First-principles data

r2SCAN with spin–orbit coupling run on Zr₆MnCu (No. 139) finished: Cu orbital moment for magnetization along the c axis = -0.003 Bohr magnetons, orbital moment of Cu for a-axis magnetisation = 0.001 Bohr magnetons
r2SCAN with spin–orbit coupling run on Ca₃Cd₃CoO₈ (No. 166) finished: Co orbital moment for magnetization along [110] = 0.055 Bohr magnetons, orbital moment μL of Co for spins parallel to [−0.38 0.38 1] = 0.039 Bohr magnetons
r2SCAN with spin–orbit coupling run on TiV₂Ni₉ (No. 123) finished: V orbital moment for magnetization along the c axis = -0.010 Bohr magnetons
r2SCAN with spin–orbit coupling run on TlCu2O2(SeO4)2 (C2/m) finished: orbital moment μL of Cu for spins parallel to [0.94 0 1] = 0.004 Bohr magnetons, μ_orb of Cu (spins ∥ b) = 0.003 Bohr magnetons
r2SCAN with spin–orbit coupling run on TiMnNiGa (No. 216) finished: Ni orbital moment for magnetization along the c axis = 0.015 Bohr magnetons, orbital moment of Ni for a-axis magnetisation = 0.003 Bohr magnetons
r2SCAN with spin–orbit coupling run on copper ferrite (No. 91) finished: Cu orbital moment for magnetization along the c axis = 0.079 Bohr magnetons, orbital moment of Cu for a-axis magnetisation = 0.028 Bohr magnetons
r2SCAN with spin–orbit coupling run on TiFeIr₆ (No. 123) finished: Fe orbital moment for magnetization along the c axis = 0.086 Bohr magnetons
r2SCAN with spin–orbit coupling run on MnCrAsO₆ (No. 102) finished: Cr orbital moment for magnetization along the c axis = -0.026 Bohr magnetons, orbital moment of Cr for a-axis magnetisation = -0.025 Bohr magnetons
r2SCAN with spin–orbit coupling run on MnNi₂Pd₉ (No. 123) finished: Ni orbital moment for magnetization along the c axis = 0.091 Bohr magnetons, orbital moment of Ni for a-axis magnetisation = 0.095 Bohr magnetons
r2SCAN with spin–orbit coupling run on L10 VIr (No. 123) finished: V orbital moment for magnetization along [1 1̄ 0] = 0.007 Bohr magnetons, V orbital moment for magnetization along the c axis = 0.022 Bohr magnetons
r2SCAN with spin–orbit coupling run on K₆VBr₈ (No. 225) finished: orbital moment of V for a-axis magnetisation = -0.010 Bohr magnetons
r2SCAN with spin–orbit coupling run on RbMnTe₂ (No. 119) finished: orbital moment of Mn for a-axis magnetisation = 0.043 Bohr magnetons
r2SCAN with spin–orbit coupling run on Sc3HfCo8 (R3m) finished: Hf orbital moment for magnetization along the c axis = -0.021 Bohr magnetons
r2SCAN with spin–orbit coupling run on Li₂CrTi₂S₆ (No. 12) finished: orbital moment μL of Cr for spins parallel to [−0.31 0 1] = -0.020 Bohr magnetons, orbital moment μL of Ti for spins parallel to [−0.31 0 1] = -0.005 Bohr magnetons, μ_orb of Cr (spins ∥ b) = -0.017 Bohr magnetons, μ_orb of Ti (spins ∥ b) = -0.008 Bohr magnetons
r2SCAN with spin–orbit coupling run on TaCoNi2 (Pmmn) finished: Co orbital moment for magnetization along the c axis = 0.073 Bohr magnetons, Ni orbital moment for magnetization along the c axis = 0.019 Bohr magnetons, μ_orb of Co (spins ∥ b) = 0.067 Bohr magnetons, μ_orb of Ni (spins ∥ b) = 0.020 Bohr magnetons
r2SCAN with spin–orbit coupling run on Ni₂VS₄ (No. 74) finished: V orbital moment for magnetization along the c axis = -0.019 Bohr magnetons, orbital moment of V for a-axis magnetisation = -0.024 Bohr magnetons
r2SCAN with spin–orbit coupling run on Cr₂RhIr (No. 139) finished: Cr orbital moment for magnetization along the c axis = 0.005 Bohr magnetons, orbital moment of Cr for a-axis magnetisation = 0.023 Bohr magnetons
r2SCAN with spin–orbit coupling run on Fe₄CoGe₂ (No. 166) finished: Co orbital moment for magnetization along the c axis = 0.045 Bohr magnetons, orbital moment of Co for a-axis magnetisation = 0.052 Bohr magnetons
r2SCAN with spin–orbit coupling run on FeCoAlGe (No. 99) finished: Fe orbital moment for magnetization along the c axis = 0.002 Bohr magnetons, Co orbital moment for magnetization along the c axis = 0.019 Bohr magnetons, orbital moment of Fe for a-axis magnetisation = 0.008 Bohr magnetons
r2SCAN with spin–orbit coupling run on TaCrIr₂ (No. 139) finished: orbital moment of Cr for a-axis magnetisation = 0.043 Bohr magnetons, orbital moment of Ir for a-axis magnetisation = -0.010 Bohr magnetons
r2SCAN with spin–orbit coupling run on MnRu2Zn (P4/mmm) finished: Mn orbital moment for magnetization along the c axis = 0.029 Bohr magnetons
r2SCAN with spin–orbit coupling run on Nb₂MnAl₃ (No. 194) finished: Nb orbital moment for magnetization along the c axis = 0.001 Bohr magnetons, orbital moment of Nb for a-axis magnetisation = 0.002 Bohr magnetons
r2SCAN with spin–orbit coupling run on HfNiRhPt (No. 47) finished: μ_orb of Pt (spins ∥ b) = 0.021 Bohr magnetons
r2SCAN with spin–orbit coupling run on FeCoGaGe (No. 216) finished: Co orbital moment for magnetization along the c axis = 0.023 Bohr magnetons, orbital moment of Co for a-axis magnetisation = 0.031 Bohr magnetons